Calculated properties

We ran r2SCAN+rVV10 on glassy tin hafnium oxide (Hf/(Sn+Hf) = 0.26) (remark: a learned potential made the glass) and found that its specific heat capacity in the harmonic approximation at 100 K is 0.140 kJ/(kg K), its specific heat capacity in the harmonic approximation at 150 K is 0.210 kJ/(kg K), its specific heat capacity in the harmonic approximation at 200 K is 0.266 kJ/(kg K), its specific heat capacity in the harmonic approximation at 250 K is 0.308 kJ/(kg K), its specific heat capacity in the harmonic approximation at 300 K is 0.338 kJ/(kg K) and its specific heat capacity in the harmonic approximation at 400 K is 0.378 kJ/(kg K).
We ran r2SCAN+rVV10 on an amorphous solid of 5.0% Ga, 10.0% Ge, 85.0% Se by atoms (remark: a learned potential made the glass) and found that its specific heat capacity in the harmonic approximation at 100 K is 0.225 kJ/(kg K), its specific heat capacity in the harmonic approximation at 150 K is 0.266 kJ/(kg K), its specific heat capacity in the harmonic approximation at 200 K is 0.287 kJ/(kg K), its specific heat capacity in the harmonic approximation at 250 K is 0.298 kJ/(kg K), its specific heat capacity in the harmonic approximation at 300 K is 0.304 kJ/(kg K) and its specific heat capacity in the harmonic approximation at 400 K is 0.311 kJ/(kg K).
We ran r2SCAN on melt-quenched amorphous Ta–Ni (51 at.% Ta and 49 at.% Ni) (remark: a learned potential made the glass) and found that its specific heat capacity in the harmonic approximation at 100 K is 0.136 kJ/(kg K), its specific heat capacity in the harmonic approximation at 150 K is 0.168 kJ/(kg K), its specific heat capacity in the harmonic approximation at 200 K is 0.183 kJ/(kg K), its specific heat capacity in the harmonic approximation at 250 K is 0.191 kJ/(kg K), its specific heat capacity in the harmonic approximation at 300 K is 0.195 kJ/(kg K) and its specific heat capacity in the harmonic approximation at 400 K is 0.200 kJ/(kg K).
We ran r2SCAN+rVV10 on glassy Si0.37La0.36Hf0.27Ox (remark: a learned potential made the glass) and found that its specific heat capacity in the harmonic approximation at 500 K is 0.441 kJ/(kg K) and its specific heat capacity in the harmonic approximation at 600 K is 0.459 kJ/(kg K).
When melt-quenched amorphous Zr–Ti–Al (63 at.% Zr, 27 at.% Ti and 10 at.% Al) is calculated with r2SCAN (remark: a learned potential made the glass), the specific heat capacity in the harmonic approximation at 100 K is 0.227 kJ/(kg K), the specific heat capacity in the harmonic approximation at 150 K is 0.279 kJ/(kg K), the specific heat capacity in the harmonic approximation at 200 K is 0.303 kJ/(kg K), the specific heat capacity in the harmonic approximation at 250 K is 0.316 kJ/(kg K), the specific heat capacity in the harmonic approximation at 300 K is 0.323 kJ/(kg K) and the specific heat capacity in the harmonic approximation at 400 K is 0.331 kJ/(kg K).
When glassy La-Lu-O-N (cation ratio La:Lu = 77:23, N/(N+O) = 0.14) is calculated with r2SCAN+rVV10 (remark: a learned potential made the glass), the specific heat capacity in the harmonic approximation at 100 K is 0.161 kJ/(kg K), the specific heat capacity in the harmonic approximation at 150 K is 0.221 kJ/(kg K), the specific heat capacity in the harmonic approximation at 200 K is 0.261 kJ/(kg K), the specific heat capacity in the harmonic approximation at 250 K is 0.286 kJ/(kg K), the specific heat capacity in the harmonic approximation at 300 K is 0.303 kJ/(kg K) and the specific heat capacity in the harmonic approximation at 400 K is 0.323 kJ/(kg K).
When amorphous Sb35Ge26Se39 is calculated with r2SCAN+rVV10 (remark: a learned potential made the glass), the specific heat capacity in the harmonic approximation at 100 K is 0.199 kJ/(kg K), the specific heat capacity in the harmonic approximation at 150 K is 0.232 kJ/(kg K), the specific heat capacity in the harmonic approximation at 200 K is 0.247 kJ/(kg K), the specific heat capacity in the harmonic approximation at 250 K is 0.255 kJ/(kg K), the specific heat capacity in the harmonic approximation at 300 K is 0.259 kJ/(kg K) and the specific heat capacity in the harmonic approximation at 400 K is 0.264 kJ/(kg K).
When glassy Zn0.73Hf0.2Ga0.07Ox is calculated with r2SCAN+rVV10 (remark: a learned potential made the glass), the specific heat capacity in the harmonic approximation at 500 K is 0.469 kJ/(kg K) and the specific heat capacity in the harmonic approximation at 600 K is 0.482 kJ/(kg K).
When glassy Ge–Sb–Se (38 at.% Ge, 19 at.% Sb and 43 at.% Se) is calculated with r2SCAN+rVV10 (remark: a learned potential made the glass), the specific heat capacity in the harmonic approximation at 100 K is 0.211 kJ/(kg K), the specific heat capacity in the harmonic approximation at 150 K is 0.249 kJ/(kg K), the specific heat capacity in the harmonic approximation at 200 K is 0.267 kJ/(kg K), the specific heat capacity in the harmonic approximation at 250 K is 0.276 kJ/(kg K), the specific heat capacity in the harmonic approximation at 300 K is 0.281 kJ/(kg K) and the specific heat capacity in the harmonic approximation at 400 K is 0.287 kJ/(kg K).
We ran r2SCAN+rVV10 on amorphous As39Ge30Te31 (remark: a learned potential made the glass) and found that its specific heat capacity in the harmonic approximation at 100 K is 0.197 kJ/(kg K), its specific heat capacity in the harmonic approximation at 150 K is 0.233 kJ/(kg K), its specific heat capacity in the harmonic approximation at 200 K is 0.250 kJ/(kg K), its specific heat capacity in the harmonic approximation at 250 K is 0.258 kJ/(kg K), its specific heat capacity in the harmonic approximation at 300 K is 0.263 kJ/(kg K) and its specific heat capacity in the harmonic approximation at 400 K is 0.268 kJ/(kg K).
We ran r2SCAN+rVV10 on glassy Si-Y-Zr-O-N (cation ratio Si:Y:Zr = 53:24:23, N/(N+O) = 0.3) (remark: a learned potential made the glass) and found that its specific heat capacity in the harmonic approximation at 500 K is 0.665 kJ/(kg K) and its specific heat capacity in the harmonic approximation at 600 K is 0.699 kJ/(kg K).
We ran r2SCAN+rVV10 on glassy La0.5Hf0.2Y0.16Ta0.14Ox (remark: a learned potential made the glass) and found that its specific heat capacity in the harmonic approximation at 500 K is 0.364 kJ/(kg K) and its specific heat capacity in the harmonic approximation at 600 K is 0.373 kJ/(kg K).
When amorphous Ga13Te69Se18 is calculated with r2SCAN+rVV10 (remark: a learned potential made the glass), the specific heat capacity in the harmonic approximation at 500 K is 0.222 kJ/(kg K) and the specific heat capacity in the harmonic approximation at 600 K is 0.222 kJ/(kg K).
When glassy Si-Zr-O-N (cation ratio Si:Zr = 93:7, N/(N+O) = 0.87) is calculated with r2SCAN+rVV10 (remark: a learned potential made the glass), the specific heat capacity in the harmonic approximation at 100 K is 0.161 kJ/(kg K), the specific heat capacity in the harmonic approximation at 150 K is 0.300 kJ/(kg K), the specific heat capacity in the harmonic approximation at 200 K is 0.430 kJ/(kg K), the specific heat capacity in the harmonic approximation at 250 K is 0.545 kJ/(kg K), the specific heat capacity in the harmonic approximation at 300 K is 0.642 kJ/(kg K) and the specific heat capacity in the harmonic approximation at 400 K is 0.787 kJ/(kg K).
We ran r2SCAN+rVV10 on glassy Sb–Se–S (26 at.% Sb, 52 at.% Se and 22 at.% S) (remark: a learned potential made the glass) and found that its specific heat capacity in the harmonic approximation at 100 K is 0.221 kJ/(kg K), its specific heat capacity in the harmonic approximation at 150 K is 0.260 kJ/(kg K), its specific heat capacity in the harmonic approximation at 200 K is 0.279 kJ/(kg K), its specific heat capacity in the harmonic approximation at 250 K is 0.290 kJ/(kg K), its specific heat capacity in the harmonic approximation at 300 K is 0.296 kJ/(kg K) and its specific heat capacity in the harmonic approximation at 400 K is 0.303 kJ/(kg K).
We ran r2SCAN+rVV10 on amorphous Sn67Zn33 oxide (remark: a learned potential made the glass) and found that its specific heat capacity in the harmonic approximation at 100 K is 0.173 kJ/(kg K), its specific heat capacity in the harmonic approximation at 150 K is 0.255 kJ/(kg K), its specific heat capacity in the harmonic approximation at 200 K is 0.318 kJ/(kg K), its specific heat capacity in the harmonic approximation at 250 K is 0.365 kJ/(kg K), its specific heat capacity in the harmonic approximation at 300 K is 0.399 kJ/(kg K) and its specific heat capacity in the harmonic approximation at 400 K is 0.443 kJ/(kg K).
When glassy Al-Si-O-N (cation ratio Al:Si = 50:50, N/(N+O) = 0.35) is calculated with r2SCAN+rVV10 (remark: a learned potential made the glass), the specific heat capacity in the harmonic approximation at 100 K is 0.214 kJ/(kg K), the specific heat capacity in the harmonic approximation at 150 K is 0.376 kJ/(kg K), the specific heat capacity in the harmonic approximation at 200 K is 0.520 kJ/(kg K), the specific heat capacity in the harmonic approximation at 250 K is 0.642 kJ/(kg K), the specific heat capacity in the harmonic approximation at 300 K is 0.743 kJ/(kg K) and the specific heat capacity in the harmonic approximation at 400 K is 0.890 kJ/(kg K).
We ran r2SCAN+rVV10 on amorphous Si88Al12 oxynitride with 37% N (remark: a learned potential made the glass) and found that its specific heat capacity in the harmonic approximation at 500 K is 0.969 kJ/(kg K) and its specific heat capacity in the harmonic approximation at 600 K is 1.04 kJ/(kg K).
We ran r2SCAN+rVV10 on glassy Ge–Te–S (9 at.% Ge, 84 at.% Te and 7 at.% S) (remark: a learned potential made the glass) and found that its specific heat capacity in the harmonic approximation at 100 K is 0.174 kJ/(kg K), its specific heat capacity in the harmonic approximation at 150 K is 0.193 kJ/(kg K), its specific heat capacity in the harmonic approximation at 200 K is 0.202 kJ/(kg K), its specific heat capacity in the harmonic approximation at 250 K is 0.206 kJ/(kg K), its specific heat capacity in the harmonic approximation at 300 K is 0.209 kJ/(kg K) and its specific heat capacity in the harmonic approximation at 400 K is 0.211 kJ/(kg K).
When amorphous Zr66Pd21N13 is calculated with r2SCAN (remark: a learned potential made the glass), the specific heat capacity in the harmonic approximation at 500 K is 0.286 kJ/(kg K) and the specific heat capacity in the harmonic approximation at 600 K is 0.289 kJ/(kg K).
When glassy Ge–Te–S (20 at.% Ge, 58 at.% Te and 22 at.% S) is calculated with r2SCAN+rVV10 (remark: a learned potential made the glass), the specific heat capacity in the harmonic approximation at 500 K is 0.256 kJ/(kg K) and the specific heat capacity in the harmonic approximation at 600 K is 0.257 kJ/(kg K).
We ran r2SCAN on melt-quenched amorphous Fe–Mo–P (69 at.% Fe, 7 at.% Mo and 24 at.% P) (remark: a learned potential made the glass) and found that its specific heat capacity in the harmonic approximation at 500 K is 0.455 kJ/(kg K) and its specific heat capacity in the harmonic approximation at 600 K is 0.460 kJ/(kg K).
When glassy Ti0.39Hf0.31Zr0.19Nb0.11Ox is calculated with r2SCAN+rVV10 (remark: a learned potential made the glass), the specific heat capacity in the harmonic approximation at 500 K is 0.501 kJ/(kg K) and the specific heat capacity in the harmonic approximation at 600 K is 0.519 kJ/(kg K).
When glassy aluminum lanthanum oxide (La/(Al+La) = 0.22) is calculated with r2SCAN+rVV10 (remark: a learned potential made the glass), the specific heat capacity in the harmonic approximation at 500 K is 0.702 kJ/(kg K) and the specific heat capacity in the harmonic approximation at 600 K is 0.735 kJ/(kg K).